Calculated properties

cubic NaYNiH6 in F-43m by r²SCAN → wavelength (dip in reflectance) 590 nm, reflectance (dip in reflectance) 17 %
tetragonal ScPt12Sn3 in P4/mmm by r²SCAN → wavelength (dip in reflectance) 740 nm, reflectance (dip in reflectance) 55 %
rhombohedral AgBi2IrO6 in R3 by r²SCAN → wavelength (dip in reflectance) 660 nm, reflectance (dip in reflectance) 15 %
monoclinic AgCu2TeS in P2_1/m by r²SCAN → wavelength (dip in reflectance) 680 nm, reflectance (dip in reflectance) 8 %
Mg6In5Bi in Cmmm by r²SCAN → wavelength (dip in reflectance) 730 nm, reflectance (dip in reflectance) 74 %
orthorhombic CaPdAg2 in Cmcm by r²SCAN → wavelength (dip in reflectance) 460 nm, reflectance (dip in reflectance) 44 %
SrCa2LaAu4 in R-3m by r²SCAN → wavelength (dip in reflectance) 460 nm, reflectance (dip in reflectance) 15 %
Ca2Pt2In3Ge in Cm by r²SCAN → wavelength (dip in reflectance) 490 nm, reflectance (dip in reflectance) 48 %
cubic Rh3H8 in Pm-3m by r²SCAN → wavelength (dip in reflectance) 460 nm, reflectance (dip in reflectance) 40 %
rhombohedral La4PtAg2In in R-3m by r²SCAN → wavelength (dip in reflectance) 700 nm, reflectance (dip in reflectance) 52 %
rhombohedral La3Pt8Sn in R3m by r²SCAN → wavelength (dip in reflectance) 740 nm, reflectance (dip in reflectance) 50 %
Sc3RuPt2Ga3 in P-62m by r²SCAN → wavelength (dip in reflectance) 560 nm, reflectance (dip in reflectance) 43 %
Ta4SnGeC2 in P-6m2 by r²SCAN → wavelength (dip in reflectance) 420 nm, reflectance (dip in reflectance) 43 %
tetragonal Zn7Al in I4/mmm by r²SCAN → wavelength (dip in reflectance) 470 nm, reflectance (dip in reflectance) 72 %
monoclinic Sr3Au2Ge2 in C2/m by r²SCAN → wavelength (dip in reflectance) 710 nm, reflectance (dip in reflectance) 36 %
cubic V6MnFe in Pm-3 by r²SCAN → wavelength (dip in reflectance) 410 nm, reflectance (dip in reflectance) 52 %
Sc4Pt3 in R-3 by r²SCAN → wavelength (dip in reflectance) 410 nm, reflectance (dip in reflectance) 35 %
trigonal Ag3Zn2Ga4 in P3m1 by r²SCAN → wavelength (dip in reflectance) 400 nm, reflectance (dip in reflectance) 77 %
tetragonal YTiNi in P4/nmm by r²SCAN → wavelength (dip in reflectance) 460 nm, reflectance (dip in reflectance) 45 %
Ti2MoZn in P4/mmm by r²SCAN → wavelength (dip in reflectance) 570 nm, reflectance (dip in reflectance) 51 %
tetragonal Ba2AgS2I2 in I4/mmm by r²SCAN+rVV10 → wavelength (dip in reflectance) 490 nm, reflectance (dip in reflectance) 9 %
tetragonal HfZn2Al in P4/mmm by r²SCAN → wavelength (dip in reflectance) 690 nm, reflectance (dip in reflectance) 45 %
orthorhombic Y2Ir3Si5 in Ibam by r²SCAN → wavelength (dip in reflectance) 520 nm, reflectance (dip in reflectance) 37 %
tetragonal FeAgZn2 in P4/mmm by r²SCAN → wavelength (dip in reflectance) 390 nm, reflectance (dip in reflectance) 45 %
NiRhO4 in I41md by r²SCAN+U → wavelength (dip in reflectance) 460 nm, reflectance (dip in reflectance) 22 %
orthorhombic Sc2MgRh in Immm by r²SCAN → wavelength (dip in reflectance) 440 nm, reflectance (dip in reflectance) 44 %
tetragonal Hf2RuIr in P4/mmm by r²SCAN → wavelength (dip in reflectance) 510 nm, reflectance (dip in reflectance) 40 %
orthorhombic Y2Mg3Ni2 in Cmmm by r²SCAN → wavelength (dip in reflectance) 400 nm, reflectance (dip in reflectance) 57 %
tetragonal Rh5Zn in P4/mmm by r²SCAN → wavelength (dip in reflectance) 430 nm, reflectance (dip in reflectance) 72 %
tetragonal Ca2MgZnBi4 in I-4m2 by r²SCAN+rVV10 → wavelength (dip in reflectance) 720 nm, reflectance (dip in reflectance) 32 %
Tb2Mg in I4/mmm by r²SCAN → wavelength (dip in reflectance) 700 nm, reflectance (dip in reflectance) 52 %
tetragonal Cu5AlGe in P4/mmm by r²SCAN → wavelength (dip in reflectance) 400 nm, reflectance (dip in reflectance) 44 %